Calculated properties

Task: estimate the r2SCAN+rVV10 result for SrY3Te4 in I4/mmm (substrate: InAs(001)).
Answer: ε_misfit on InAs(001) (best simple lattice match) 2.8 %, epitaxial strain on InAs(001) at the optimal symmetry-conserving lattice match 2.8 % and misfit strain ε on the InAs(001) substrate (optimal simple match with symmetry preserved) 2.8 %